Q: What does HLE17 give for V2WS6 (space group C2/m, #12)?
A: The theoretical band gap Eg is 0.00 eV.

Q: What does r²SCAN+rVV10 shifted to the HSE06 gap give for NdRbGeS4 (space group P21/m, #11) (remark: 4f levels left out)?
A: The photon energy hν at the 1 per micron onset of direct absorption is 3.65 eV, the theoretical absorption onset energy minus bandgap is 0.52 eV, the photon energy hν at the 10 per micron onset of direct absorption is 4.19 eV, the α_dir(589 nm) is 0.00 per μm and the ideal solar cell efficiency η (thickness L = 0.5 μm, direct absorption) is 0.8 %.

Task: estimate the r²SCAN result for IrCoHf2 (space group P4/mmm, #123).
Answer: plasma frequency 4.15 eV, rms Fermi velocity ⟨v_F²⟩^(1/2) 4.78 ×10⁵ m/s, ρ0 × λ 14.9 ×10⁻¹⁶ Ω m², ωp,min 1.90 eV, ωp,max 4.90 eV and resistivity–mean free path product along the best axis 10.9 ×10⁻¹⁶ Ω m²

Task: estimate the r²SCAN+SOC result for holes in lithium niobite (NbLiO2).
Answer: S (900 K, doping 1e+18 cm⁻³) 617 uV/K, S (900 K, doping 1e+19 cm⁻³) 420 uV/K, S (900 K, doping 1e+20 cm⁻³) 230 uV/K and S (900 K, doping 1e+21 cm⁻³) 93 uV/K

Q: What does SOGGA11 give for MnGaCu2Se4 (space group Ama2, #40) (remark: not the ground state; doubtful: it includes the strain energy of another functional's geometry)?
A: The E − E(I-42m ordering) is 6.966 meV/atom.

Task: estimate the r²SCAN+rVV10 result for Pnma TiSi(001) on P-4m2 HgCdTe2(100) [zincblende (110)].
Answer: closest atomic contact across the interface 2.66 Å and interface dipole barrier -0.39 eV

Q: What does r²SCAN give for Ag5ScF8 (space group C2)?
A: The theoretical energy gap of the non-polar reference is 1.30 eV.

Q: What does r²SCAN give for AuLa2O4 (space group I4/mmm, #139)?
A: The CIE 1976 lightness is 36, the CIE a* is 32, the CIELAB b* (+ yellow, − blue) is -9 and the metric chroma C*ab is 33.

Task: estimate the HSE result for V3CaO6 (space group P42/nmc, #137).
Answer: magnitude of the largest V magnetic moment within atomic spheres 1.58 Bohr magnetons

Q: What does r²SCAN give for SiO2 (space group Imma, #74) (remark: has imaginary modes)?
A: The high-frequency dielectric constant is 1.82, the real part of the refractive index is 1.35, the Δn is 0.021, the R (below Eg) is 0.022, the electronic part of the polarisability (αel) is 3.06 Å³ per formula unit and the max. polar LO freq. is 1295 cm⁻¹.
In the lab, SiO2 (amorphous) shows a refractive index of 1.45 (infrared). In the lab, SiO2 (quartz, P3121) shows a size of the birefringence of 0.0091 (single crystal, at 600 nm). In the lab, SiO2 (α-quartz, P3121) shows an electronic permittivity of 2.4.

Q: What does r²SCAN give for Ga3Mo2Zr4C3 (space group C2/c, #15)?
A: The average Zr Bader charge is 1.65 e, the average Mo Bader charge is 0.75 e, the average Ga Bader charge is -0.83 e and the average C Bader charge is -1.88 e.

Q: What does r²SCAN+rVV10 give for Al2S3 (space group Cmc21, #36)?
A: The mh* (DOS) is 2.5 m0, the effective density of states for holes at T = 300 K is 1e+20 cm^-3 and the energy spacing of the two uppermost valence bands is 0.14 eV.

Q: What does r²SCAN give for the TaZr2N3 (110) surface (space group I4/mmm, #139)?
A: The γ_surf is 1.39 J m⁻².

Task: estimate the PBEsol+SOC result for Ta2AlC MAX phase (space group P63/mmc).
Answer: ωp 4.8 eV, RMS Fermi speed 0.57 ×10⁶ m/s, total DOS at the Fermi level (both spins) 0.38 per eV per atom, λep 0.33, λtr 0.34 and median phonon energy weighted by α_tr²F(ω)/ω 19 meV

Task: estimate the r²SCAN result for PtPd3Sr2As4 (space group P-4m2, #115).
Answer: Im ε_inter at ħω = 3 eV 6.1 and Im ε_inter at ħω = 5 eV 6.3

Q: What does SevenNet-0 (machine-learned potential) give for ordered Ba0.5Ca0.5Ag2 (space group Pmmm, #47) (m/n superlattice, m = 1, n = 1)?
A: The heat of formation is -0.28 eV/atom.